Computed values

Q: What does PET-OMAD-S+D3(BJ) (machine-learned potential) give for Mg3ZnO4 (Cmmm)?
A: The conventional cell volume is 147.8 Å³, the number of formula units Z is 2 and the volume per atom is 9.238 Å³.

Q: What does r2SCAN+rVV10 give for VIr (C2/m)?
A: The conventional cell volume (4 atoms) is 54.14 Å³.

Q: What does r2SCAN+rVV10 give for rock salt lead monoselenide?
A: The unit-cell volume (8 atoms) is 232.4 Å³ and the volume per atom is 29.05 Å³.

Q: What does DFT-PBEsol give for RuIr3 (Pm-3m)?
A: The unit cell volume (4 atoms) is 55.53 Å³.

Q: What does DFT-PBE give for SmPd5Ge (P4/mmm)?
A: The volume of the conventional unit cell (Z = 1) is 122.7 Å³.

Task: estimate the DFT-PBE result for vacancy-ordered double perovskite Rb2PtCl6 (Fm-3m).
Answer: volume of the conventional unit cell 1066 Å³ and number of atoms in the cell 36

Q: What does DFT (r2SCAN) give for PdAu (Pm-3m)?
A: The unit cell volume (Z = 1) is 32.54 Å³.

Task: estimate the DFT-PBEsol result for LiCo2Ge (Fm-3m).
Answer: conventional cell volume 168.8 Å³ and number of atoms in the cell 16

Task: estimate the PET-OMat-S (machine-learned potential) result for NdIrSb (I41md).
Answer: conventional cell volume 296.5 Å³, number of atoms in the cell 12 and volume per atom 24.71 Å³

Task: estimate the hybrid DFT (HSE06) result for BaSrCa2As2O (I4mm).
Answer: volume of the unit cell 362.0 Å³ and number of formula units Z 2

Task: estimate the PET-OMat-S (machine-learned potential) result for AgMgInS3 (Cm).
Answer: unit-cell volume 294.2 Å³ and number of formula units Z 2

Task: estimate the DFT-PBEsol result for Mn3Ge (Pm-3m).
Answer: cell volume V (4 atoms) 46.39 Å³

Task: estimate the rVV10 result for WReS2Te2 (Cm).
Answer: volume of the conventional unit cell (24 atoms) 539.5 Å³

Q: What does r2SCAN+U give for CsVO2 (I-42d)?
A: The volume of the conventional unit cell (16 atoms) is 302.6 Å³.

Task: estimate the hybrid DFT (HSE06) result for Sr2BaIn (P4mm).
Answer: volume of the conventional unit cell (4 atoms) 191.0 Å³

Task: estimate the r2SCAN+rVV10 result for InAsO3 (Pnma).
Answer: cell volume (20 atoms) 247.4 Å³

Task: estimate the r2SCAN+rVV10 result for Ag2CdSnTe4 (I-42m).
Answer: conventional cell volume 532.6 Å³, number of atoms in the cell 16 and volume per atom 33.29 Å³

Q: What does DFT (r2SCAN) give for CaPd9Hg2 (R-3m)?
A: The conventional cell volume (hexagonal axes, 36 atoms) is 634.0 Å³.

Task: estimate the MACE-MPA-0 (machine-learned potential) result for Ag2O (Fm-3m).
Answer: unit cell volume (12 atoms) 191.1 Å³

Task: estimate the DFT-PBEsol result for Ba3BrCl5 (Amm2).
Answer: volume of the conventional unit cell (Z = 2) 524.3 Å³

Q: What does DFT (r2SCAN) give for WFe2Al (Fm-3m) (remark: not the ground state)?
A: The volume of the conventional unit cell (16 atoms) is 197.2 Å³.

Q: What does DFT (r2SCAN) give for SrTiGeO5 (P21/c)?
A: The volume of the unit cell is 409.3 Å³ and the number of formula units Z is 4.

Task: estimate the PBEsol+U result for LaPd3B (Pm-3m).
Answer: unit cell volume 82.16 Å³ and number of formula units Z 1

Task: estimate the DFT-PBE result for SRO327 (I4/mmm).
Answer: unit cell volume (Z = 2) 322.1 Å³